- InF$_{3}$ [R$\bar{3}$c], fluorine self-interstitial (F$_\text{i}$): r²SCAN with HSE06 band edges PL FWHM (300 K, electron capture, initial charge 0) 0.97 eV
- anatase (TiO$_{2}$), platinum interstitial defect (Pt$_\text{i}$): r²SCAN with HSE06 band edges (remark: further charges may be stable) PL FWHM (300 K, electron capture, initial charge +5) 0.55 eV
- GeS$_{2}$ [I$\bar{4}$2d], fluorine-on-sulfur substitution (F$_\text{S}$): r²SCAN with HSE06 band edges PL FWHM (300 K, electron capture, initial charge +1) 0.59 eV
- CsScMo$_{2}$O$_{8}$ [P$\bar{3}$m1], molybdenum antisite on the scandium site (Mo$_\text{Sc}$): r²SCAN with HSE06 band edges (remark: further charges may be stable) PL FWHM (300 K, electron capture, initial charge +2) 0.62 eV
- CaHfSiO5 [C2/c], O vacancy, site 4e at 0 0.09 0.25: r²SCAN with HSE06 band edges (remark: further charges may be stable) emission FWHM at 300 K for hole capture in charge state +1 0.74 eV
- diamond (C), substitutional cerium impurity (Ce$_\text{C}$): DD-RSH-CAM PL FWHM (300 K, electron capture, initial charge +1) 0.45 eV
- HfZr$_{3}$O$_{8}$ [P1], aluminum-on-zirconium substitution (Al$_\text{Zr}$), on the 1a site, fractional coordinates 0.53, 1.0, 0.5: r²SCAN with HSE06 band edges PL FWHM (300 K, electron capture, initial charge 0) 0.68 eV
- Cu2B2SeS3 [C2], Si on B's site: r²SCAN with HSE06 band edges emission FWHM at 300 K for hole capture in charge state -1 0.37 eV
- SrSeO3 [P21/m], Cl on O's site, site 2e at 0.83 0.25 0.89: r²SCAN with HSE06 band edges emission FWHM at 300 K for hole capture in charge state 0 0.78 eV
- AgCuAl$_{2}$Se$_{4}$ [I$\bar{4}$2m], nitrogen-on-selenium substitution (N$_\text{Se}$): r²SCAN with HSE06 band edges (remark: further charges may be stable) PL FWHM (300 K, electron capture, initial charge 0) 0.24 eV
- Na3SiSe4 [P21/c], As on Se's site, site 4e at 0.48 0.15 0.22: r²SCAN+rVV10 with HSE06 band edges emission FWHM at 300 K for hole capture in charge state -1 0.40 eV
- sulvanite-type Cu3TaS4 [P-43m], Cl on S's site: r²SCAN with HSE06 band edges emission FWHM at 300 K for hole capture in charge state 0 0.33 eV